First-principles data

formula, symmetry, system, method, lattice thermal conductivity [W/(m K)], isotopically pure lattice thermal conductivity [W/(m K)], lattice thermal conductivity in 100 nm grains [W/(m K)], lattice thermal diffusivity [mm²/s], isochoric heat capacity [MJ/(m³ K)], heat capacity weighted anharmonic linewidth percent of frequency
KCeSiS₄, P2₁, absolute temperature 600 K, r2SCAN+rVV10, 0.53, 0.53, 0.49, 0.33, 1.59, 7.7